Computed values

| formula | space group | functional | remark | result |
|---|---|---|---|---|
| amorphous W67N28P5 | - | r²SCAN | a learned potential made the glass | vibrational entropy S_vib at room temperature 3.45 k_B per atom; zero-point energy per atom 48.4 meV/atom |
| WTa | Cmme, no. 67 | r²SCAN | - | lowest q = 0 optical phonon frequency ν_opt (minus sign if imaginary) 92.31 1/cm; average linear thermal expansion coefficient at room temperature 5.192 10⁻⁶/K; Grüneisen γ(300 K) 1.652; isobaric heat capacity C_p at room temperature 49.04 J/(mol K); entropy (298.15 K) 70.42 J/(mol K) |
| CuHfN2 | P3m1 | PBEsol+DMFT | - | γ_el 7.048 mJ/(mol K²) |
| SnNaCl3 | R3c, no. 161 | r²SCAN+rVV10, harmonic, at constant volume | - | r2SCAN harmonic phonon heat capacity at 298 K 119.5 J/(mol K) |
| Ba2WPN5 | Pnma | PET-MAD, harmonic, at constant volume, on a structure that the potential relaxed and DFT didn't | - | harmonic heat capacity at 298 K by a learned potential 164.7 J/(mol K) |
| GaCu2Ba2F12 | P-1, no. 2 | r²SCAN | - | heat capacity at constant volume (50 K) 80 J/(mol K); heat capacity at constant volume (100 K) 190 J/(mol K); heat capacity at constant volume (200 K) 314 J/(mol K); heat capacity at constant volume (298 K) 366 J/(mol K); heat capacity at constant volume (600 K) 408 J/(mol K); heat capacity at constant volume (1000 K) 418 J/(mol K) |
| ZrCuSiAs-type LaZnAsO | P4/nmm | r²SCAN | - | 50 K vibrational entropy 14.0 J/(mol K); 100 K vibrational entropy 44.0 J/(mol K); 200 K vibrational entropy 94.0 J/(mol K); 298 K vibrational entropy 128.8 J/(mol K); 600 K vibrational entropy 195.2 J/(mol K); 1000 K vibrational entropy 245.2 J/(mol K) |
| MoTa3S8 | Cm, no. 8 | r²SCAN+rVV10 | - | convex hull distance ΔE_hull 7 meV/atom; cohesive energy of the solid 5.79 eV/atom; DOS(E_F) 0.23 per eV per atom; unenhanced Sommerfeld coefficient γ 6.5 mJ/(mol K²); volumetric mass density 6.47 g/cm^3; formation energy with SOC -1.145 eV/atom |
| Mn4Ta5Hf | P4/mmm, no. 123 | r²SCAN | - | convex hull distance ΔE_hull 57 meV/atom; cohesive energy of the solid 5.96 eV/atom; DOS(E_F) 0.50 per eV per atom; unenhanced Sommerfeld coefficient γ 11.8 mJ/(mol K²); volumetric mass density 14.19 g/cm^3; formation energy with SOC -0.069 eV/atom |
| Sr3Pd3Ag | Cmcm | r²SCAN | - | convex hull distance ΔE_hull 14 meV/atom; cohesive energy of the solid 3.49 eV/atom; DOS(E_F) 0.39 per eV per atom; unenhanced Sommerfeld coefficient γ 6.44 mJ/(mol K²); volumetric mass density 6.44 g/cm^3 |
| Pd2SrSi2 | I4/mmm, no. 139 | r²SCAN | - | 50 K vibrational entropy 18.0 J/(mol K); 100 K vibrational entropy 58.0 J/(mol K); 200 K vibrational entropy 123.5 J/(mol K); 298 K vibrational entropy 168.0 J/(mol K); 600 K vibrational entropy 252.0 J/(mol K); 1000 K vibrational entropy 315.5 J/(mol K) |
| Al2Se4O11 | Pc, no. 7 | r²SCAN | - | 50 K vibrational entropy 20 J/(mol K); 100 K vibrational entropy 76 J/(mol K); 200 K vibrational entropy 197 J/(mol K); 298 K vibrational entropy 306 J/(mol K); 600 K vibrational entropy 549 J/(mol K); 1000 K vibrational entropy 751 J/(mol K) |
| MgLa6Ge2S14 | P3, no. 143 | r²SCAN | - | 50 K vibrational entropy 69 J/(mol K); 100 K vibrational entropy 228 J/(mol K); 200 K vibrational entropy 511 J/(mol K); 298 K vibrational entropy 711 J/(mol K); 600 K vibrational entropy 1092 J/(mol K); 1000 K vibrational entropy 1382 J/(mol K) |
| Al5Ni3Sc2 | Cmc2_1, no. 36 | r²SCAN | - | convex hull distance ΔE_hull 73 meV/atom; cohesive energy of the solid 4.61 eV/atom; DOS(E_F) 0.45 per eV per atom; unenhanced Sommerfeld coefficient γ 10.5 mJ/(mol K²); volumetric mass density 4.41 g/cm^3 |
| Al3Cu2 | P-3m1, no. 164 | GGA-PBEsol | - | lowest q = 0 optical phonon frequency ν_opt (minus sign if imaginary) 124.3 1/cm; average linear thermal expansion coefficient at room temperature 14.70 10⁻⁶/K; in-plane (⊥ c) coefficient of linear thermal expansion at room temperature 16.36 10⁻⁶/K; linear thermal expansion coefficient parallel to the c axis at room temperature 11.37 10⁻⁶/K; Grüneisen γ(300 K) 1.892; isobaric heat capacity C_p at room temperature 116.70 J/(mol K) |
| ZrSe | P4/nmm, no. 129 | GGA-PBEsol | - | lowest q = 0 optical phonon frequency ν_opt (minus sign if imaginary) 68.45 1/cm; average linear thermal expansion coefficient at room temperature 11.94 10⁻⁶/K; Grüneisen γ(300 K) 1.572; isobaric heat capacity C_p at room temperature 49.00 J/(mol K); entropy (298.15 K) 68.08 J/(mol K) |
| Rh2Co7Fe | P-1, no. 2 | r²SCAN | - | convex hull distance ΔE_hull 60 meV/atom; cohesive energy of the solid 4.86 eV/atom; DOS(E_F) 0.72 per eV per atom; unenhanced Sommerfeld coefficient γ 17.0 mJ/(mol K²); volumetric mass density 9.52 g/cm^3 |
| Mg2FeRhAs2 | Ibam | r²SCAN | - | convex hull distance ΔE_hull 130 meV/atom; cohesive energy of the solid 3.70 eV/atom; DOS(E_F) 0.27 per eV per atom; unenhanced Sommerfeld coefficient γ 3.84 mJ/(mol K²); volumetric mass density 5.95 g/cm^3 |
| AgIn2:Sn (2 Sn_In per 16 In sites) | - | r²SCAN | - | reaction volume change ΔV/V_0 (elements → compound) -3.72 %; energy of formation ΔE_f -0.0343 eV/atom; energy relative to the lowest-energy decomposition products 0.0067 eV/atom |
| Al3AuZr2 | R-3m, no. 166 | r²SCAN | - | convex hull distance ΔE_hull 0.0 meV/atom; cohesive energy of the solid 4.95 eV/atom; DOS(E_F) 0.51 per eV per atom; unenhanced Sommerfeld coefficient γ 7.14 mJ/(mol K²); volumetric mass density 7.21 g/cm^3; formation energy with SOC -0.701 eV/atom |
| Cu3Pt | Cmmm, no. 65 | GGA-PBEsol | - | lowest q = 0 optical phonon frequency ν_opt (minus sign if imaginary) 79.24 1/cm; average linear thermal expansion coefficient at room temperature 11.48 10⁻⁶/K; Grüneisen γ(300 K) 2.120; isobaric heat capacity C_p at room temperature 97.64 J/(mol K); entropy (298.15 K) 136.92 J/(mol K) |
| orthorhombic perovskite CoCaO3 | - | r²SCAN+U | - | convex hull distance ΔE_hull 102 meV/atom; DOS(E_F) 0.04 per eV per atom; unenhanced Sommerfeld coefficient γ 0.40 mJ/(mol K²); volumetric mass density 4.53 g/cm^3 |
| In4Ag4Sr3 | Immm, no. 71 | r²SCAN | - | convex hull distance ΔE_hull 41 meV/atom; cohesive energy of the solid 2.80 eV/atom; DOS(E_F) 0.42 per eV per atom; unenhanced Sommerfeld coefficient γ 10.9 mJ/(mol K²); volumetric mass density 6.60 g/cm^3 |
| CaSc2MgAu4 | R-3m | r²SCAN | - | convex hull distance ΔE_hull 50 meV/atom; cohesive energy of the solid 3.96 eV/atom; DOS(E_F) 0.54 per eV per atom; unenhanced Sommerfeld coefficient γ 10.24 mJ/(mol K²); volumetric mass density 9.84 g/cm^3; formation energy with SOC -0.795 eV/atom |